{"formula": "MgZn2Ga", "sg": "P4/mmm", "xc": "DFT-r2SCAN", "shear modulus [GPa]": 26.0, "Young's modulus [GPa]": 69.3, "Poisson ratio": 0.33, "density [g/cm³]": 5.75, "hydrostatic bulk modulus [GPa]": 68.2, "universal anisotropy index": 0.77}
{"formula": "Ni3Ga2As", "sg": "Pmn21", "xc": "DFT-r2SCAN", "shear modulus [GPa]": 58, "Young's modulus [GPa]": 153}
{"formula": "Nd2Ir2O7", "sg": "Fd-3m", "xc": "DFT-r2SCAN", "shear modulus [GPa]": 78, "Young's modulus [GPa]": 207}
{"formula": "V3Ru5CuGe", "sg": "No. 160", "xc": "DFT-r2SCAN", "shear modulus [GPa]": 117, "Young's modulus [GPa]": 307}
{"formula": "Sc3TaFe8", "sg": "P-4m2", "xc": "DFT-r2SCAN", "shear modulus [GPa]": 83, "Young's modulus [GPa]": 208}
{"formula": "Ag2AsSe3", "sg": "No. 44", "xc": "DFT-r2SCAN", "shear modulus [GPa]": 9, "Young's modulus [GPa]": 25}
{"formula": "Mg4Te3Se", "sg": "P-4m2", "xc": "r2SCAN+rVV10", "shear modulus [GPa]": 14, "Young's modulus [GPa]": 37}
{"formula": "NaEr(SO4)2", "sg": "No. 11", "xc": "DFT-r2SCAN", "shear modulus [GPa]": 24.9, "Young's modulus [GPa]": 62.7, "Poisson ratio": 0.26, "density [g/cm³]": 4.23, "hydrostatic bulk modulus [GPa]": 37.6, "universal anisotropy index": 3.4, "experiment": "NaEr(SO4)2 (phase not stated): density = 4.1 g/cm³ (pycnometry)"}
{"formula": "La2Ru2Si2C", "sg": "C2/m", "xc": "DFT-PBEsol", "shear modulus [GPa]": 52, "Young's modulus [GPa]": 133}
{"formula": "PrBe13", "sg": "Fm-3c", "xc": "DFT-r2SCAN", "shear modulus [GPa]": 125, "Young's modulus [GPa]": 273, "Poisson ratio": 0.09, "density [g/cm³]": 3.10, "hydrostatic bulk modulus [GPa]": 110, "universal anisotropy index": 0.00, "experiment": "density = 3.076 g/cm³ (X-ray density)"}
{"formula": "silicon (Si)", "sg": "No. 164", "xc": "DFT-r2SCAN", "shear modulus [GPa]": 45, "Young's modulus [GPa]": 111, "experiment": "Si (Fd-3m): shear modulus = 68.1 GPa (isotropic-solid value); Si (diamond, Fd-3m): Young's modulus = 160 GPa"}
{"formula": "BaPd4Au8", "sg": "I4/mmm", "xc": "DFT-r2SCAN", "shear modulus [GPa]": 29.1, "Young's modulus [GPa]": 80.8, "Poisson ratio": 0.39, "density [g/cm³]": 14.6, "hydrostatic bulk modulus [GPa]": 122, "universal anisotropy index": 1.6}
{"formula": "Zr4Ru3Rh", "sg": "Pmmm", "xc": "DFT-r2SCAN", "shear modulus [GPa]": 68.6, "Young's modulus [GPa]": 183, "Poisson ratio": 0.34, "density [g/cm³]": 9.20, "hydrostatic bulk modulus [GPa]": 187, "universal anisotropy index": 0.11}
{"formula": "Sr2LaIrO6", "sg": "R-3", "xc": "DFT-r2SCAN", "shear modulus [GPa]": 40.0, "Young's modulus [GPa]": 109, "Poisson ratio": 0.36, "density [g/cm³]": 6.75, "hydrostatic bulk modulus [GPa]": 128, "universal anisotropy index": 1.9}
{"formula": "Sc3Ir", "sg": "No. 62", "xc": "DFT-r2SCAN", "shear modulus [GPa]": 32.4, "Young's modulus [GPa]": 86.2, "Poisson ratio": 0.33, "density [g/cm³]": 6.35, "hydrostatic bulk modulus [GPa]": 84.7, "universal anisotropy index": 0.25}
{"formula": "Ca2AlGe3", "sg": "No. 62", "xc": "DFT-r2SCAN", "shear modulus [GPa]": 36, "Young's modulus [GPa]": 89}